DFT results

Fe3Ir4 [I4/mmm] / r2SCAN / average volume per atom: 13 Å³ per atom
V3O5F [#10] / r2SCAN+U / average volume per atom: 10 Å³ per atom
W2Fe8Si5 [P42/mnm] / r2SCAN / average volume per atom: 12 Å³ per atom
HgPbSn4Se6 [#12] / TPSS / average volume per atom: 27 Å³ per atom
OsCl4 [#65] / r2SCAN+rVV10 / average volume per atom: 23 Å³ per atom
PtTa7 [#139], -1.5% axial strain in the [100] direction / PET-MAD-S 1.6 (machine-learned potential) / average volume per atom: 17 Å³ per atom
AuAg3F8 [#21] / r2SCAN / average volume per atom: 17 Å³ per atom
MgYB4 [#191], superlattice, 1/1 stacking / MS-PBEl / average volume per atom: 11 Å³ per atom
ordered Hf0.5Zr0.5GaSn2 [#67], superlattice, 2/2 stacking / r2SCAN / average volume per atom: 21 Å³ per atom
C12H4F4Cl2O2 [P-1] / r2SCAN+D3(BJ)-ATM / average volume per atom: 12 Å³ per atom
D019 Al3La / r2SCAN / average volume per atom: 22 Å³ per atom
Ag2GaAlSe4 [I-4] / r2SCAN / average volume per atom: 25 Å³ per atom